crystal; space group; case; method; result
monoclinic KAg₃Te₂; C2/m; -; r2SCAN+rVV10; "main component V_zz of the EFG tensor at K 0.52 ×10²¹ V/m²; K-site field-gradient asymmetry parameter 1; magnitude of the K quadrupole coupling constant 0.759 MHz; highest K NQR frequency 0.438 MHz"
orthorhombic La₅IrSn₂; Pbam; -; DFT (r2SCAN); "shortest La–Ir distance 2.73 angstrom; shortest La–Sn distance 3.32 angstrom"
rhombohedral Ba₃LaAl₈; R3m; -; DFT (r2SCAN); "number of 5p electrons per barium atom in filled states 5.9; Ba 5p-band center vs. E_F (occupied states) -13.55 eV; number of 5d electrons per lanthanum atom in filled states 2.4; La 5d-band center vs. E_F (occupied states) -1.98 eV; number of 4f electrons per lanthanum atom in filled states 0.2; La 4f-band center vs. E_F (occupied states) -1.20 eV"
monoclinic Rb₂NaCo(CN)₆; P2₁/c; -; DFT (r2SCAN); "magnitude of the Na quadrupole coupling constant 0.445 MHz; highest Na NQR frequency 0.246 MHz; main component V_zz of the EFG tensor at Co -0.36 ×10²¹ V/m²; Co-site field-gradient asymmetry parameter 0.25; magnitude of the Co quadrupole coupling constant 3.67 MHz; highest Co NQR frequency 0.781 MHz"
IrIn3Sn; C2/m; -; DFT (r2SCAN); "main component V_zz of the EFG tensor at Sn 16.2 ×10²¹ V/m²; Sn-site field-gradient asymmetry parameter 0.18"
hexagonal MoPd₃; P6₃/mmc; -; DFT (PBEsol); "single-crystal elastic constant C33 418.4 GPa; single-crystal elastic constant C44 73.17 GPa; Hill-averaged Poisson ratio 0.325; longitudinal wave velocity of the polycrystalline aggregate 5.550 km/s; S-wave velocity of the polycrystalline material 2.825 km/s; θ_D from the mean sound velocity 385.9 K"
orthorhombic RbBF₄; Pnma; -; r2SCAN shifted to the HSE06 gap; "threshold energy for direct absorption of 1 per micrometer 11.00 eV; calculated offset of the absorption onset above the band gap 0.67 eV; threshold energy for direct absorption of 10 per micrometer 11.51 eV; α at 589 nm (direct transitions only) 0.00 per μm; ideal solar cell efficiency for a 0.5 μm thick absorber with direct absorption only 0.0 %"
monoclinic YTaO₄; P2₁; -; DFT (PBEsol); total energy with respect to the P2/c structure 61.72 meV atom⁻¹
cubic VMnAl₂; F4̄3m; -; hybrid DFT (HSE06); calculated band gap E_g 0.00 eV
rhombohedral PbGeSi₈; R3m; -; DFT (r2SCAN); density of states N(E) averaged over approximately E_F ± 0.2 eV 0.097 states/eV per atom
tetragonal Be₄Te₃Se(001) slab; P4̄m2; terminated by half a layer of Be over Te, Be, Te, Be and Se, from the bulk band edges; DFT (r2SCAN); surface electron affinity 2.92 eV
trigonal MgYNi₂P₂; P3̄m1; -; r2SCAN+rVV10; density of states N(E) averaged over approximately E_F ± 0.2 eV 0.382 states/eV per atom